DFT-PBEsol run on Pb3SnZr2O9 (Cmmm) finished: cell volume V (30 atoms) = 420.8 Å³, volume per atom = 14.03 Å³